First-principles data

With r²SCAN, we obtain for Y2AgAu3Ga4 in P-4m2 an Y 4d contribution to N(EF) in states per eV per Y atom of 0.83, an Ag 4d contribution to N(EF) in states per eV per Ag atom of 0.091, an Au 5d contribution to N(EF) in states per eV per Au atom of 0.11, a Ga 4s contribution to N(EF) in states per eV per Ga atom of 0.045 and a Ga 4p contribution to N(EF) in states per eV per Ga atom of 0.42.